| Compound | Space group | Method | Magnetic moment [μB per formula unit] |
|---|---|---|---|
| Sr2Sn | Pnma | HSE06+D3 | 0.00 |